Simulation summary

Task: estimate the r2SCAN meta-GGA result for AcCuIO6 [C2].
Answer: mean combined spin moment of each Cu atom and the polarization it induces 1 μB